Simulation summary

r2SCAN+rVV10 gives BiMo$_{2}$O$_{6}$ in C2/c a computed band gap of 0.00 eV.
DFT-HSE06 predicts that C12H11Cl3N3Ru in P-1 has a computed band gap of 2.02 eV.
DFT-HSE06 gives CrIrBr$_{6}$ in C2 a computed band gap of 2.34 eV.
DFT-r2SCAN predicts that NaZnBe$_{2}$F$_{8}$ in C2/m has a computed band gap of 0.00 eV.
DFT-HSE06 gives V$_{4}$Ga$_{2}$CN in P$\bar{3}$m1 a computed band gap of 0.00 eV.
HISS gives Sn$_{5}$SSe$_{2}$Te$_{2}$ in R3m (remark: doubtful: this method may have relaxed the cell to another structure than the given one) a computed band gap of 0.48 eV.
DFT-r2SCAN gives Ta$_{2}$TiSiC$_{4}$ in P3m1 (P3m1 order with 40% unlike pairs) a computed band gap of 0.00 eV.
r2SCANh predicts that Ag$_{40}$ZrSi$_{7}$O$_{32}$ in Cm has a computed band gap of 1.54 eV.
DFT-r2SCAN predicts that Ca$_{3}$NiSn$_{4}$ in Pmmn has a computed band gap of 0.00 eV.
DFT-HSE06 predicts that Na2ZnS2 in Ibam has a computed band gap of 3.57 eV.
DFT-HSE06 gives TaTeS in P21/m a computed band gap of 0.00 eV.
HSE12 gives Mg$_{2}$Cd$_{2}$ZnTe$_{5}$ in R3m a computed band gap of 2.32 eV.